GaInCu₂Te₄ [I-4]; r²SCAN+rVV10 and r²SCAN (remark: signs depend on the cell's orientation); piezoelectric tensor component e14: -0.03 C m⁻²; piezoelectric tensor component e15: -0.01 C m⁻²; piezoelectric tensor component e31: 0.00 C m⁻²; piezoelectric tensor component e36: -0.01 C m⁻²
AlGa₂N₃ [Imm2]; r2SCAN (remark: signs depend on the cell's orientation); piezoelectric tensor component e15: 0.40 C m⁻²; piezoelectric tensor component e24: -0.41 C m⁻²; piezoelectric tensor component e31: 0.43 C m⁻²; piezoelectric tensor component e32: -0.41 C m⁻²; piezoelectric tensor component e33: -0.01 C m⁻²
ZnHgS₂ [Pmc2₁]; r2SCAN (remark: signs depend on the cell's orientation); piezoelectric tensor component e15: -0.27 C m⁻²; piezoelectric tensor component e24: -0.22 C m⁻²; piezoelectric tensor component e31: -0.31 C m⁻²; piezoelectric tensor component e32: -0.38 C m⁻²; piezoelectric tensor component e33: 0.46 C m⁻²
GaPTeSe₃ [P1]; r²SCAN+rVV10 and r²SCAN (remark: signs depend on the cell's orientation); piezoelectric tensor component e31: -0.01 C m⁻²; piezoelectric tensor component e32: 0.03 C m⁻²; piezoelectric tensor component e33: 0.03 C m⁻²; piezoelectric tensor component e34: 0.07 C m⁻²; piezoelectric tensor component e35: 0.07 C m⁻²; piezoelectric tensor component e36: -0.07 C m⁻²
Sn₂PtFeNb₂ [I-42d]; r2SCAN (remark: signs depend on the cell's orientation); piezoelectric tensor component e14: 1.55 C m⁻²; piezoelectric tensor component e36: 2.10 C m⁻²
cesium neodymium tetraphosphate [P2₁]; r2SCAN (remark: signs depend on the cell's orientation); piezoelectric tensor component e34: -0.03 C m⁻²; piezoelectric tensor component e36: -0.09 C m⁻²